Computed values

When the ZrRhSi (001) surface (Pnma, #62) (Rh termination above Si) is calculated with r²SCAN, the specific surface energy is 2.32 J/m^2. When the (02-27) surface of Hg3P2I2 (R-3m) is calculated with r2SCAN+rVV10, the specific surface energy is 0.40 J/m^2. We ran r²SCAN on SrCoOSe (P6₃mc, #186) (600 K) and found that its phonon thermal conductivity (κph) is 3.5 W m⁻¹ K⁻¹, its kL (no isotope scattering) is 3.5 W m⁻¹ K⁻¹, its phonon thermal conductivity κph in grains of size 100 nm is 2.8 W m⁻¹ K⁻¹, its thermal diffusivity α (lattice only) is 1.7 mm²/s, its isochoric volumetric heat capacity is 2.01 MJ/(m³ K) and its heat-capacity-weighted phonon–phonon linewidth in per cent of frequency is 2.7. When Ra₂UO₄ (Pbam, #55) is calculated with r2SCAN+U, the net magnetization is 0.00 Bohr magnetons per atom. When MnPSe₃ (R3̄, #148) is calculated with PBEsol, the atomic volume is 22.8 Å3/atom. When SrAg2Al3 (P6/mmm) is calculated with r²SCAN, the minimum silver–aluminum bond distance d_min is 2.74 Å and the minimum strontium–silver bond distance d_min is 3.25 Å. When PrPaO₄ (Pbcm, #57) is calculated with r²SCAN, the formation enthalpy is -3.76 eV/atom. When Ba3Au2Zn2As4 (P-3m1) (+3% uniaxial strain along [1-100], other dimensions held) is calculated with r²SCAN, the lowest Γ-point phonon frequency excluding acoustic modes (imaginary reported as negative) is 33.45 cm^-1.